Calculated properties

At the PET-MAD-S 1.6 (machine-learned potential) level, Ag2Pb2SeTeF2 (space group P4mm, no. 99) shows a cell volume of 172.5 Å³ and a number of atoms in the cell of 8.
At the r²SCAN level, wurtzite-stannite copper zinc tin sulphide shows a cell volume (16 atoms) of 317.3 Å³.
At the GGA-PBE level, NbS2 (niobium(IV) sulfide) (space group I41/amd, no. 141) shows a cell volume (Z = 4) of 232.6 Å³ and a volume per atom of 19.39 Å³.
According to r²SCAN, Ta2NaKS4 (space group P-3m1, no. 164) has a cell volume of 150.1 Å³ and a number of formula units Z of 1.
According to HSE, Hf3ZrSn2 (space group P-4m2) has a cell volume (6 atoms) of 135.2 Å³.
According to r²SCAN, FeTa3 (space group P4/mmm, no. 123) has a cell volume of 65.10 Å³, a number of atoms in the cell of 4 and a volume per atom of 16.27 Å³.
According to r²SCAN, Al3AuRh2 (space group P4/mmm, no. 123) has a cell volume of 84.96 Å³, a number of atoms in the cell of 6 and a volume per atom of 14.16 Å³.
At the GGA-PBEsol level, hcp K (space group P63/mmc) shows a cell volume of 141.7 Å³ and a number of atoms in the cell of 2.
According to r²SCAN, MgPdUO6 (space group P312) has a cell volume (Z = 1) of 108.5 Å³.
At the r²SCAN level, GaSc5N6 (space group P-3m1, no. 164) shows a cell volume of 132.5 Å³, a number of atoms in the cell of 12 and a volume per atom of 11.04 Å³.
According to r²SCAN, 51R-SiC (space group R3m) has a cell volume (hexagonal axes, Z = 51) of 1053 Å³ and a volume per atom of 10.32 Å³.
According to r2SCAN+rVV10, LiBBr4 (space group P-42c) has a cell volume of 326.3 Å³, a number of formula units Z of 2 and a volume per atom of 27.19 Å³.
According to OFR2, TaPd7 (space group Fm-3m) has a cell volume (32 atoms) of 474.1 Å³.
According to SCAN, Mo2ScInO8 (space group P-3m1, no. 164) has a cell volume (Z = 1) of 211.8 Å³ and a volume per atom of 17.65 Å³.
At the optPBE-vdW level, LaKO2 (space group P63/mmc, no. 194) shows a cell volume of 151.9 Å³ and a number of atoms in the cell of 8.
According to r2SCAN+rVV10, Zr2CuBi3 (space group P-4m2) has a cell volume of 141.6 Å³ and a number of formula units Z of 1.
According to PET-OMAD-S (machine-learned potential), SbRh3 (space group Pm-3m, no. 221) has a cell volume of 59.75 Å³ and a number of atoms in the cell of 4.
At the r²SCAN level, Pd2Zr4O (space group Fd-3m, no. 227) shows a cell volume (112 atoms) of 1954 Å³ and a volume per atom of 17.45 Å³.
According to rev-vdW-DF2, SnSiC2 (space group Pmm2) has a cell volume of 61.43 Å³ and a number of formula units Z of 1.
According to r²SCAN, Mn2Cd4CaO8 (space group Immm, no. 71) has a cell volume of 389.4 Å³ and a number of formula units Z of 2.
At the GGA-PBE level, Co6WTa (space group P-6m2, no. 187) shows a cell volume of 93.92 Å³, a number of formula units Z of 1 and a volume per atom of 11.74 Å³.
At the r²SCAN level, Ni2CuIn (space group Fm-3m) shows a cell volume of 206.7 Å³ and a number of atoms in the cell of 16.
At the MACE-MPA-0 (machine-learned potential) level, simple cubic elemental tin shows a cell volume (1 atom) of 29.20 Å³.
According to PET-OMAD-S+D3(BJ) (machine-learned potential), CaCl2 (space group R-3m) has a cell volume (hexagonal axes, 9 atoms) of 229.2 Å³.